Computed values

crystal  symmetry  system  theory  min. optical phonon freq. at Γ (imag. as negative) [cm-1]  ⟨ε∞⟩  orientationally averaged refractive index in the long-wavelength limit
GaNbO4 (gallium niobate)  Cmcm  on the lattice of LuNbO4  DFT-PBEsol  -169.5  3.962  1.990